{"compound": "Al2SiTe6", "space_group": "C2/c", "method": "r2SCAN+rVV10 shifted to the HSE06 gap", "calculated onset above band gap [eV]": 0.15, "onset of direct absorption at 10 per μm [eV]": 2.34, "direct absorption at 589 nm [per μm]": 3.0, "efficiency of an ideal solar cell 0.5 μm thick by direct absorption [%]": 19.9}
{"compound": "cubic Fe(110)/SiO2(100) [P41212] interface", "method": "r2SCAN+rVV10", "shortest distance across [Å]": 2.02}
{"compound": "a-La20Al20O60", "system": "electrons trapped by the film itself, mean across sites", "method": "HSE06", "remark": "this method failed its lab check; a learned potential made the glass", "effective correlation energy U (charge -1) [eV]": 0.28}
{"compound": "MgZrPt2Sb2", "space_group": "I-42d", "system": "electrons", "method": "HSE06 + SOC", "highest power factor over relaxation time (with a coefficient of at least 100 microvolt per K, 300 K) [×10¹⁰ W/(m K² s)]": 1.4}
{"compound": "HfNiP", "space_group": "P-6m2", "system": "under biaxial strain of +1.2% in the (0001) plane", "method": "HSE06", "lowest optical phonon at the zone centre (negative if imaginary) [cm⁻¹]": 141.1}
{"compound": "Li2AgF3", "space_group": "P-3m1", "system": "pressure: 6 GPa", "method": "PBEsol", "remark": "doubtful", "hole mass (harmonic mean over directions) [m_e]": 2.317}
{"compound": "Ta4GeB(0 0 1)", "space_group": "P4/nbm", "method": "r2SCAN", "surface energy [J/m²]": 2.40}
{"compound": "NiIn2(0 1 0)", "space_group": "Fddd", "system": "9.4-Å-thick slab", "method": "LDA", "density of states within about 0.2 eV of the Fermi level [states/eV per atom]": 0.490}
{"compound": "α-Ga2O3(0001) contacted by LaNi3", "method": "r2SCAN", "interface energy [J/m²]": -2.72}
{"compound": "SrYAuSe2S", "space_group": "Cmcm", "method": "r2SCAN", "field gradient Vzz (Se) [×10²¹ V/m²]": 18.4, "field gradient's asymmetry (Se)": 0.04, "field gradient Vzz (S) [×10²¹ V/m²]": -6.10, "field gradient's asymmetry (S)": 0.72, "quadrupole coupling size (S) [MHz]": 10.2, "highest NQR line (S) [MHz]": 5.55}
{"compound": "Ag2MgMnO4", "space_group": "P2/m", "system": "300 K", "method": "r2SCAN+U", "lattice thermal conductivity (a) [W/(m K)]": 16, "lattice thermal conductivity (b) [W/(m K)]": 29, "lattice thermal conductivity (c) [W/(m K)]": 30}
{"compound": "MgZrN2", "space_group": "R-3m", "method": "r2SCAN", "elastic constant (C11) [GPa]": 448, "elastic constant (C12) [GPa]": 101, "elastic constant (C13) [GPa]": 66.4, "elastic constant (C33) [GPa]": 361, "elastic constant (C44) [GPa]": 99.9, "elastic constant (C14) [GPa]": -35.2}
{"compound": "La2CrNpS6", "space_group": "P21/c", "method": "r2SCAN", "quadrupole coupling size (Cr) [MHz]": 5.84, "highest NQR line (Cr) [MHz]": 3.00}
{"compound": "Ta3Ru2", "space_group": "P4/mmm", "method": "r2SCAN", "log moment slope with log volume": 4.60, "hydrostatic bulk modulus [GPa]": 250}
{"compound": "CsZn4BiAs2", "space_group": "P4/mmm", "system": "+2% uniaxial strain along [001]", "method": "HISS", "remark": "doubtful", "calculated band gap [eV]": 0.41}
{"compound": "GaO (gallium(II) oxide)", "space_group": "Imm2", "method": "PBEsol", "volume [Å³ per atom]": 15.3}
{"compound": "InGeTe3", "space_group": "P-31m", "system": "substitutional Se impurity at the Te site, in the growth limit that most favours this defect", "method": "r2SCAN+rVV10 with HSE06 band edges", "formation energy with Fermi level at valence band top (charge 0) [eV]": 0.07}
{"compound": "SrWO4 (strontium tungsten oxide)", "space_group": "P4/nbm", "system": "substitutional C impurity at the O site, in the growth limit that most favours this defect", "method": "r2SCAN with HSE06 band edges", "formation energy with Fermi level at valence band top (charge +3) [eV]": -2.86, "formation energy with Fermi level at valence band top (charge +1) [eV]": 0.89, "formation energy with Fermi level at valence band top (charge 0) [eV]": 3.47, "formation energy with Fermi level at valence band top (charge -1) [eV]": 7.61, "formation energy with Fermi level at valence band top (charge -2) [eV]": 11.81}
{"compound": "Al8SiO14", "space_group": "Pmc21", "method": "r2SCAN", "largest n3r over the permittivity along the field [pm/V]": 0.14}
{"compound": "V4GaAl4", "space_group": "I4/mmm", "method": "r2SCAN", "states at the Fermi level per eV per atom of its element (V 3d)": 0.53, "states at the Fermi level per eV per atom of its element (Ga 4s)": 0.026, "states at the Fermi level per eV per atom of its element (Ga 4p)": 0.18, "states at the Fermi level per eV per atom of its element (Al 3p)": 0.14}
{"compound": "TmNi4Au", "space_group": "F-43m", "method": "r2SCAN", "formation energy [eV per atom]": -0.40}
{"compound": "La2Ti2O7", "space_group": "C2/m", "system": "electrons", "method": "r2SCAN + SOC", "Seebeck coefficient at 600 K (doping 1e+18 per cm³) [μV/K]": -802, "Seebeck coefficient at 600 K (doping 1e+19 per cm³) [μV/K]": -604, "Seebeck coefficient at 600 K (doping 1e+20 per cm³) [μV/K]": -406, "Seebeck coefficient at 600 K (doping 1e+21 per cm³) [μV/K]": -208}
{"compound": "Ge2AsS2(2 0 -1)", "space_group": "C2/m", "system": "S-terminated, with As beneath", "method": "r2SCAN+rVV10", "tensile surface stress averaged over directions [N/m]": 0.8}
{"compound": "CoIrGe2Si2", "space_group": "R-3m", "method": "r2SCAN", "density of states within about 0.2 eV of the Fermi level [states/eV per atom]": 0.362, "Drude plasma energy (mean over directions) [eV]": 5.112, "Drude plasma energy (in the basal plane) [eV]": 5.665, "Drude plasma energy (along c) [eV]": 3.771, "resistivity times mean free path, ρλ (mean over directions) [10⁻¹⁶ Ω m²]": 12.61, "resistivity times mean free path, ρλ (in the basal plane) [10⁻¹⁶ Ω m²]": 10.46}